DFT results

formula  symmetry  theory  remark  top zone-centre optical mode [1/cm]
RhKS2  P-3m1, No. 164  r2SCAN  without LO-TO splitting  326